Computed values

spinel MnO4V2, element: V by PBEsol+U+V (U and V by linear response) → energy gap at the PBEsol+U+V level 3.10 eV